[r²SCAN+rVV10] alpha-Hg3S2Cl2 (I213): 50 K vibrational entropy = 69.3 J/(mol K), 100 K vibrational entropy = 140.0 J/(mol K), 200 K vibrational entropy = 237.3 J/(mol K), 298 K vibrational entropy = 301.7 J/(mol K), 600 K vibrational entropy = 420.0 J/(mol K), 1000 K vibrational entropy = 508.2 J/(mol K)
[r²SCAN+rVV10] SnTe2Se6 (C2/m): 50 K vibrational entropy = 60.3 J/(mol K), 100 K vibrational entropy = 156.6 J/(mol K), 200 K vibrational entropy = 290.7 J/(mol K), 298 K vibrational entropy = 376.2 J/(mol K), 600 K vibrational entropy = 530.1 J/(mol K), 1000 K vibrational entropy = 644.4 J/(mol K)
[r²SCAN+rVV10] Cd4ZnTe5 (R3m): 50 K vibrational entropy = 100 J/(mol K), 100 K vibrational entropy = 216 J/(mol K), 200 K vibrational entropy = 369 J/(mol K), 298 K vibrational entropy = 465 J/(mol K), 600 K vibrational entropy = 637 J/(mol K), 1000 K vibrational entropy = 764 J/(mol K)
[r²SCAN+rVV10] (CH6N3)(BF4) (R3m): 50 K vibrational entropy = 27 J/(mol K), 100 K vibrational entropy = 74 J/(mol K), 200 K vibrational entropy = 150 J/(mol K), 298 K vibrational entropy = 213 J/(mol K), 600 K vibrational entropy = 366 J/(mol K), 1000 K vibrational entropy = 507 J/(mol K)